Calculated properties

| crystal | symmetry | method | result |
|---|---|---|---|
| La2ScRhPd2Sn3 | #38 | DFT-HSE06 | calculated band gap 0.00 eV |
| Y-Ir-Ga compound Y2Ir3Ga | #166 | DFT-r2SCAN | 300 K lattice-scattering resistivity in the basal plane 52.29 μΩ cm; phonon resistivity ρ_ph parallel to c at T = 300 K 22.33 μΩ cm; e-ph coupling constant 0.472; mean free path of electrons at 300 K 4.734 nm |